DFT results

KIn4P4F24I (space group I4) | r²SCAN+rVV10 | net magnetic moment 0.00 μB/atom
monoclinic barium magnesium disilicate, (001) slab, terminated by O over Ba and SiO | r²SCAN | surface energy 1.27 J/m2